Computed values

1. trigonal Ni2Ga3 (space group P-3m1): r²SCAN second-order elastic constant C11 238 GPa, second-order elastic constant C12 97.0 GPa, second-order elastic constant C13 78.8 GPa, second-order elastic constant C33 317 GPa, second-order elastic constant C44 70.6 GPa, second-order elastic constant C14 -4.7 GPa
2. orthorhombic Sr5(BO3)3F (space group Pnma): r²SCAN second-order elastic constant C11 118 GPa, second-order elastic constant C12 35.2 GPa, second-order elastic constant C13 59.6 GPa, second-order elastic constant C22 108 GPa, second-order elastic constant C23 41.6 GPa, second-order elastic constant C33 173 GPa
3. Li2NbF6 (space group P-31m): r²SCAN second-order elastic constant C11 96.1 GPa, second-order elastic constant C12 41.1 GPa, second-order elastic constant C13 46.1 GPa, second-order elastic constant C33 126 GPa, second-order elastic constant C44 44.3 GPa, second-order elastic constant C15 -16.1 GPa
4. orthorhombic Sc3RhZn2 (space group Cmmm): r²SCAN second-order elastic constant C11 166 GPa, second-order elastic constant C12 40.9 GPa, second-order elastic constant C13 78.5 GPa, second-order elastic constant C22 181 GPa, second-order elastic constant C23 80.7 GPa, second-order elastic constant C33 143 GPa
5. Cu3Au4Al2 (space group C2/m): r²SCAN second-order elastic constant C44 34.2 GPa, second-order elastic constant C55 31.6 GPa, second-order elastic constant C66 57.6 GPa, second-order elastic constant C15 27.2 GPa, second-order elastic constant C25 -18.8 GPa, second-order elastic constant C35 -13.6 GPa
6. monoclinic LaNi3PdGa (space group P2/m): r²SCAN second-order elastic constant C44 51.5 GPa, second-order elastic constant C55 50.0 GPa, second-order elastic constant C66 65.8 GPa, second-order elastic constant C15 -3.6 GPa, second-order elastic constant C25 -1.2 GPa, second-order elastic constant C35 4.0 GPa
7. monoclinic CsTiP2O7 (space group P21/c): r2SCAN+U second-order elastic constant C11 89.4 GPa, second-order elastic constant C12 38.6 GPa, second-order elastic constant C13 35.4 GPa, second-order elastic constant C22 96.9 GPa, second-order elastic constant C23 28.3 GPa, second-order elastic constant C33 144 GPa
8. tetragonal HfTiCu3 (space group P4/nmm): r²SCAN second-order elastic constant C11 188 GPa, second-order elastic constant C12 129 GPa, second-order elastic constant C13 116 GPa, second-order elastic constant C33 225 GPa, second-order elastic constant C44 74.5 GPa, second-order elastic constant C66 118 GPa
9. monoclinic ThTe2I2 (space group C2/m): r2SCAN+rVV10 second-order elastic constant C11 35.8 GPa, second-order elastic constant C12 16.5 GPa, second-order elastic constant C13 4.8 GPa, second-order elastic constant C22 43.3 GPa, second-order elastic constant C23 10.5 GPa, second-order elastic constant C33 23.0 GPa
10. triclinic Cu5Mn2O10 (space group P-1): r2SCAN+U second-order elastic constant C45 10.3 GPa, second-order elastic constant C46 5.4 GPa, second-order elastic constant C56 18.1 GPa
11. hexagonal Mn4AlSiC2 (space group P-6m2): r²SCAN second-order elastic constant C11 306 GPa, second-order elastic constant C12 123 GPa, second-order elastic constant C13 110 GPa, second-order elastic constant C33 355 GPa, second-order elastic constant C44 88.6 GPa
12. monoclinic Gd4TiO4Se4 (space group C2/m): r²SCAN second-order elastic constant C44 43.2 GPa, second-order elastic constant C55 39.7 GPa, second-order elastic constant C66 35.4 GPa, second-order elastic constant C15 5.7 GPa, second-order elastic constant C25 -2.1 GPa, second-order elastic constant C35 13.9 GPa
13. tetragonal MgAg4Zn5 (space group P4/mmm): r²SCAN second-order elastic constant C11 100 GPa, second-order elastic constant C12 93.0 GPa, second-order elastic constant C13 84.7 GPa, second-order elastic constant C33 102 GPa, second-order elastic constant C44 62.5 GPa, second-order elastic constant C66 66.2 GPa
14. monoclinic Ca3Ni2Ga4 (space group C2/m): r²SCAN second-order elastic constant C46 20.1 GPa
15. BaCrSeO6 (space group C2): r2SCAN and HSE06 second-order elastic constant C11 245 GPa, second-order elastic constant C12 101 GPa, second-order elastic constant C13 57.1 GPa, second-order elastic constant C22 224 GPa, second-order elastic constant C23 53.2 GPa, second-order elastic constant C33 141 GPa
16. monoclinic NaMn3Cl8 (space group C2/m): r2SCAN+U+rVV10 second-order elastic constant C11 53.4 GPa, second-order elastic constant C12 13.8 GPa, second-order elastic constant C13 8.8 GPa, second-order elastic constant C22 61.0 GPa, second-order elastic constant C23 7.9 GPa, second-order elastic constant C33 23.5 GPa
17. tetragonal Sr2BeGe2O7 (space group P-421m): r²SCAN second-order elastic constant C11 173 GPa, second-order elastic constant C12 77.8 GPa, second-order elastic constant C13 58.8 GPa, second-order elastic constant C33 172 GPa, second-order elastic constant C44 42.5 GPa, second-order elastic constant C66 67.6 GPa
18. rhombohedral Y8P3NSe3 (space group R-3m): r²SCAN second-order elastic constant C11 156 GPa, second-order elastic constant C12 41.4 GPa, second-order elastic constant C13 53.9 GPa, second-order elastic constant C33 130 GPa, second-order elastic constant C44 65.5 GPa, second-order elastic constant C14 -19.7 GPa
19. rhombohedral MgZr2N (space group R-3m): r²SCAN second-order elastic constant C11 208 GPa, second-order elastic constant C12 23.6 GPa, second-order elastic constant C13 61.7 GPa, second-order elastic constant C33 167 GPa, second-order elastic constant C44 30.5 GPa, second-order elastic constant C14 40.8 GPa
20. VSbSe4 (space group C2/m): r2SCAN+rVV10 second-order elastic constant C46 -3.8 GPa
21. monoclinic CaPt2Sb2 (space group P21/m): r²SCAN second-order elastic constant C44 22.8 GPa, second-order elastic constant C55 15.2 GPa, second-order elastic constant C66 17.9 GPa, second-order elastic constant C15 14.0 GPa, second-order elastic constant C25 1.6 GPa, second-order elastic constant C35 -0.4 GPa
22. Na2Li3FeO4 (space group Pnnm): r2SCAN+U second-order elastic constant C11 140 GPa, second-order elastic constant C12 30.2 GPa, second-order elastic constant C13 56.7 GPa, second-order elastic constant C22 128 GPa, second-order elastic constant C23 45.2 GPa, second-order elastic constant C33 151 GPa
23. SrLaAgIn (space group F-43m): r²SCAN second-order elastic constant C11 53.7 GPa, second-order elastic constant C12 36.4 GPa, second-order elastic constant C44 26.2 GPa
24. cubic Sr2AgAs (space group Fm-3m): r2SCAN+rVV10 second-order elastic constant C11 93.7 GPa, second-order elastic constant C12 17.8 GPa, second-order elastic constant C44 23.1 GPa